Q: What does DFT (r2SCAN) give for a neutral S vacancy (V_S) in chalcopyrite AgAlS2 (space group No. 122) (S-rich)?
A: The unrelaxed formation energy is 4.49 eV and the change of net moment is 0.0 μB.

Task: estimate the DFT (r2SCAN) result for a neutral Fe vacancy (V_Fe) in monoclinic FeGe (site 2c at 0 0 0.5, Fe-rich).
Answer: unrelaxed formation energy 0.65 eV and change of net moment -2 μB

Task: estimate the DFT (r2SCAN) result for a neutral Mn vacancy (V_Mn) in zeta-Mn2N (Mn-rich).
Answer: unrelaxed formation energy 1.59 eV and change of net moment 4.2 μB

Task: estimate the DFT (r2SCAN) result for a neutral N vacancy (V_N) in La4NS3Cl3 (space group No. 186) (N-rich).
Answer: unrelaxed formation energy 4.63 eV and change of net moment 1 μB